First-principles data

## vanadium disilicide (VSi2) (space group Fm-3m)
DFT-LDA results
remark: doubtful
unit cell volume: 179.1 Å³
number of formula units Z: 4

## kesterite copper cadmium germanium sulfide
PET-OMat-S (machine-learned potential) results
unit cell volume: 325.7 Å³
number of formula units Z: 2

## NbRu2 (space group P-6m2)
HSE06 hybrid DFT results
unit cell volume (Z = 2): 88.05 Å³

## La5Ni2Si3 (space group P21/m)
r2SCAN meta-GGA results
unit cell volume (Z = 4): 988.4 Å³
volume per atom: 24.71 Å³